Calculated properties

Sr2AuP (R3m) was studied in HSE, where its cell volume (hexagonal axes, 12 atoms) equals 389.7 Å³.
Within MACE-MPA-0 (machine-learned potential), LaInS2 (Pmma) is found to have a cell volume (Z = 2) of 209.6 Å³.
Within CHGNet 0.3.0 (machine-learned potential), HfPdAg (I4mm) is found to have a cell volume of 108.5 Å³ and a number of formula units Z of 2.
Within DFT-LDA, Mo3AsP2 (R32) is found to have a cell volume (hexagonal axes, 18 atoms) of 260.3 Å³.
Hg3ZnSTe3 (Amm2) was studied in PBEsol+U, where its cell volume equals 484.1 Å³ and its number of formula units Z equals 2.
ScTaNi4Ga2 (Amm2) was studied in PET-OMat-S (machine-learned potential), where its cell volume (16 atoms) equals 225.6 Å³.
Within r²SCAN, In3Ga2As5 (C2) is found to have a cell volume of 520.8 Å³, a number of formula units Z of 2 and a volume per atom of 26.04 Å³.
Fr2ZnCdAs2 (P-6m2) was studied in r2SCAN+D4+SOC, where its cell volume (6 atoms) equals 202.1 Å³.
Within DFT-LDA, scandia (C2/m) is found to have a cell volume of 231.6 Å³ and a number of formula units Z of 4.
gallium(II) sulfide (R-3m) was studied in r2SCAN+D4, where its cell volume (hexagonal axes, 12 atoms) equals 261.2 Å³ and its volume per atom equals 21.77 Å³.
Ra2ZrSnO6 (Fm-3m) was studied in HISS+SOC, where its cell volume equals 583.1 Å³ and its number of atoms in the cell equals 40.
Within PET-OMat-S (machine-learned potential), Ti3W (Amm2) is found to have a cell volume of 134.0 Å³ and a number of formula units Z of 2.